First-principles data

DFT-PBEsol gives CaO6SnZr2 [P4/mmm, #123] a cell volume V (10 atoms) of 139.1 Å³.

PET-MAD-S 1.6 (machine-learned potential) gives Mg3AgZn2 [P4/mmm] a cell volume V of 104.5 Å³ and a number of atoms in the cell of 6.

DFT-r2SCAN predicts that Br2Na [R-3m, #166] has a cell volume V (hexagonal axes) of 566.5 Å³, a number of atoms in the cell of 18 and a volume per atom of 31.47 Å³.

WC predicts that Au2O3Cl [R-3m] has a cell volume V (hexagonal axes, 36 atoms) of 578.2 Å³ and a volume per atom of 16.06 Å³.